Calculated properties

crystal & symmetry & system & functional & magnetic moment per atom [Bohr magnetons per atom] \\
\hline
Co2Pt & - & (110) film, about 7 Å thick ({100} on the underlying cubic axes), with Rh for the outermost Co & DFT (PBEsol) & 0.86 \\
rhombohedral O₆PtSr₄ & R3̄c & - & r2SCAN meta-GGA & 0.00 \\
orthorhombic AsGeTe & Pnna & - & HSE06+D3 & 0.00 \\
monoclinic AlInO₄Sn & C2/m & - & r²SCAN+rVV10 & 0.00 \\
tetragonal BC₂LiO₆ & I4̄2d & - & r2SCAN meta-GGA & 0.00 \\
cubic Bi₂O₇Os₂ & Fd3̄m & - & DFT (PBEsol) & 0.00 \\
orthorhombic HgO₃₂Sr₂₃Zr₄ & Amm2 & - & PBE0 & 0.00 \\
hexagonal AsBCa₃O₃ & P6₃/mmc & - & r²SCAN+rVV10 & 0.00 \\